DFT results

Task: estimate the r2SCAN result for CuInMoO5 (C2).
Answer: cell volume 226.6 Å³ and number of formula units Z 2

Q: What does PET-OMAD-S (machine-learned potential) give for hexagonal antiperovskite BiBa3N?
A: The cell volume (10 atoms) is 334.2 Å³.

Q: What does HSE06 give for PbMgYTaO6 (F-43m)?
A: The cell volume (Z = 4) is 493.0 Å³.

Task: estimate the SevenNet-l3i5 (machine-learned potential) result for rhombohedral PtAl4 (R-3m).
Answer: cell volume (hexagonal axes) 236.3 Å³ and number of atoms in the cell 15

Q: What does PBEsol give for hexagonal Y4P2S3 (P-6m2)?
A: The cell volume (9 atoms) is 214.5 Å³.

Task: estimate the r2SCAN result for triclinic Rb4HfO4 (P-1).
Answer: cell volume 410.8 Å³, number of atoms in the cell 18 and volume per atom 22.82 Å³

Task: estimate the r2SCAN result for orthorhombic Mn6SiB2 (Immm).
Answer: cell volume 376.9 Å³ and number of atoms in the cell 36

Q: What does HISS give for monoclinic Ag2P2O7 (C2/m)?
A: The cell volume is 279.2 Å³ and the number of atoms in the cell is 22.

Task: estimate the r2SCAN result for orthorhombic Os3IrB4 (Amm2).
Answer: cell volume (16 atoms) 166.2 Å³

Q: What does PBEsol give for orthorhombic PtSi?
A: The cell volume (8 atoms) is 119.6 Å³.

Q: What does r²SCAN+rVV10 give for triclinic C7H3OClF2 (P-1)?
A: The cell volume is 320.3 Å³, the number of formula units Z is 2 and the volume per atom is 11.44 Å³.

Task: estimate the PBEsol result for orthorhombic Ag3PSe4 (Pmn21).
Answer: cell volume 373.0 Å³ and number of formula units Z 2

Task: estimate the r2SCAN result for TaVIr10 (Imm2).
Answer: cell volume 346.0 Å³ and number of formula units Z 2

Q: What does r²SCAN+D3(BJ)-ATM give for orthorhombic Zn2TaN3 (Cmc21)?
A: The cell volume is 299.8 Å³, the number of formula units Z is 4 and the volume per atom is 12.49 Å³.

Task: estimate the r²SCAN+rVV10 result for Cs3Ga13As10 (R-3).
Answer: cell volume (hexagonal axes, Z = 6) 3774 Å³

Task: estimate the PET-OMat-S (machine-learned potential) result for monoclinic MgCdZnTe3 (P2).
Answer: cell volume (Z = 1) 178.2 Å³